Ti4AlSnC2 in P-6m2 by r²SCAN → ε2 at 0.5 eV excluding the intraband (Drude) term 31, ε2 at 0.75 eV excluding the intraband (Drude) term 30, ε2 at 1 eV excluding the intraband (Drude) term 32, ε2 at 1.25 eV excluding the intraband (Drude) term 26, ε2 at 1.5 eV excluding the intraband (Drude) term 20, ε2 at 2 eV excluding the intraband (Drude) term 18
rhombohedral Ni4Ge3P9 in R-3, #148 by r²SCAN → rigidity modulus 83 GPa, Young modulus 205 GPa
rhombohedral HoLiSe2 in R-3m, #166 by r2SCAN shifted to the HSE06 gap → n(0) 2.45, electronic part of the relative permittivity (εel) 6.01, index of refraction at 589 nm 2.61, Δn (long-wavelength limit) 0.106, double refraction for 589 nm light 0.143, photon energy at which the direct absorption coefficient reaches 1 μm⁻¹ 3.67 eV
monoclinic TiHfO4 in P2_1, #4 by r2SCAN, an upper bound → E_nonpolar − E_polar -26.0 meV atom⁻¹, ferroelectric switching barrier 30.7 meV atom⁻¹
tetragonal Sc5PSe4 in I4/m, #87, uniaxial ε_[100] = +1.6%, ε⊥ = 0 by r2SCAN-L → average DOS within approximately ±0.2 eV of the Fermi level 0.505 states/eV per atom
rhombohedral TcCdF6 in R-3, #148 by r²SCAN → Tc–F nearest-neighbor distance 1.94 Å, Cd–F nearest-neighbor distance 2.23 Å
trigonal NiMnSb2 in P-3m1, #164 by r²SCAN → max. atomic moment 3.85 μ_B, spontaneous magnetization 0.00 T, spin polarization ratio at the Fermi energy (absolute value) 0.00 %, energetic preference for ferromagnetism over the lowest-lying alternative ordering -39 meV per magnetic atom
monoclinic AuPd6Ba2Ge in C2/m, #12 by r²SCAN → absorption cross section per unit volume of a small sphere in water from 400 to 700 nm 17 μm²/μm³, absorption cross section per unit volume of a small sphere in water from 700 to 1350 nm 5.4 μm²/μm³
orthorhombic CdTbRbTe3 in Cmcm, #63, calculated at 300 K by r2SCAN+rVV10 → phononic part of the thermal conductivity 0.99 W/mK, κL (isotopically pure) 0.99 W/mK, polycrystalline lattice thermal conductivity (100 nm grain size) 0.80 W/mK, thermal diffusivity of the lattice 0.85 mm²/s, CV per unit volume 1.16 MJ/(m³ K), specific-heat-weighted anharmonic phonon linewidth in percent of frequency 2.4
monoclinic GaCa2GeP in P2_1/m, #11, holes by r2SCAN+SOC (remark: The undoped crystal's own electrons and holes change the coefficient by 10 μV/K or more up to 10¹⁹ per cm³ at 300 K, up to 10¹⁹ at 600 K and up to 10²⁰ at 900 K, and the second set's often at heavier doping and lower temperature too. Those values hang on the gap, and on giving electrons and holes the same relaxation time. r2SCAN usually makes a gap too narrow. HSE06 gives these bands a gap of 0.34 eV) → (S²σ/τ)_max at T = 600 K subject to abs(S) ≥ 100 μV/K 9.9 ×10¹⁰ W/(m K² s), (S²σ/τ)_max at T = 900 K subject to abs(S) ≥ 100 μV/K 15 ×10¹⁰ W/(m K² s)
orthorhombic ZnCaBaP2 in Cmc2_1, #36, Al dopant on a Zn site, under the most favorable growth conditions for the defect by r2SCAN+rVV10 with HSE06 band edges → formation energy with the Fermi level at midgap -0.24 eV
tetragonal La5As4Bi (110) surface in I4/mmm, #139, d_slab = 6.2 Å by HSE → calculated bandgap energy 0.32 eV
Y2HgAl in P4/mmm, on the lattice of Y2ZnAl by MS1 → calculated bandgap energy 0.00 eV
Ge0.25Sb0.14Te0.06Se0.55 glass by r2SCAN+rVV10 (remark: a learned potential made the glass; its conductivities tend to be high) → minimum thermal conductivity at 300 K (Cahill-Pohl model) 0.29 W/mK, Cahill–Pohl κ_min in the high-temperature limit 0.29 W/mK, longitudinal sound speed cL 2.42 km s⁻¹, shear wave velocity 1.33 km s⁻¹
orthorhombic Ag2GeTe2S in Cmc2_1, #36, Ni dopant on a Ge site by r2SCAN+rVV10 with HSE06 band edges (remark: further charges may be stable) → zero-phonon line for hole capture in charge state -2 0.49 eV, relaxation energy for hole capture in charge state -2 0.04 eV, peak emission energy Eem for hole capture at charge -2 (if radiative) 0.44 eV, FWHM at 300 K of the luminescence from hole capture by a centre of charge -2 0.11 eV
tetragonal Sn3Mn3La2Sr in P4/nmm, #129, double counting: fixed, bands: r2scan, kelvin: 600, wavelength: 5000 by r2SCAN+DMFT at 600 K with a fixed double counting, paramagnetic, from the conductivity under 0.5 eV → ħω_p (DMFT, σ(ω) integrated from 0 to 0.5 eV) 2.28 eV
orthorhombic AlO in Imm2, #44, -2% (010) biaxial strain by r²SCAN → reciprocal of the direction-averaged inverse hole effective mass 1.270 m₀, strain-induced change in total energy 9.936 meV atom⁻¹, mean in-plane stress (negative in compression) -5.448 GPa
orthorhombic GaZnON in Pca2_1, #29, C dopant on a N site by r2SCAN with HSE06 band edges → (+1/0) thermodynamic transition level above the valence band edge 0.64 eV, donor ionization energy (+1/0) 2.03 eV, acceptor ionization energy (0/-1) 1.43 eV, (0/-1) thermodynamic transition level below the conduction band edge 1.25 eV
orthorhombic WMg3N4 in Pmn2_1, #31, vacant N site, position 2a, x/a = 0, y/b = 0.14, z/c = 0.6 by DD-RSH-CAM (remark: further charges may be stable) → (-1/-2) thermodynamic transition level above the valence band edge 5.24 eV, (-1/-2) thermodynamic transition level below the conduction band edge 0.33 eV
interface between Ti3Au and diamond (110) by r2SCAN with HSE06 band edges (remark: this method failed its lab check) → n-type SBH 4.41 eV, p-type SBH 0.89 eV
tetragonal IrMn2Ti3 in P4/mmm, #123 by r²SCAN → Re(ε) at 633 nm 7.1, imaginary part of the relative permittivity at 633 nm 30
monoclinic Mn16GeC4 in C2/m, #12 by r²SCAN → magnetic moment per atom 0.00 Bohr magnetons per atom
rhombohedral Ag3NSeO3 (0001) surface in R3c, #161, half a plane of Ag termination above Se, from the bulk band edges by r²SCAN → surface ionisation energy 5.59 eV
RbCe2O4 in Cmcm by r2SCAN+U → magnetic moment per atom 0.14 Bohr magnetons per atom